Simulation summary

rhombohedral Bi2In11Se16 (No. 166) by r²SCAN+rVV10 => area-averaged γ of the equilibrium crystal shape (ECS) 0.22 J m⁻², percentage of total facet area from the dominant form in the equilibrium morphology 58 %, Wulff shape flatness 2.8, elongation of the Wulff shape 1, Wulff shape sphericity Ψ 0.74, 5 nm particle formation energy -0.496 eV per atom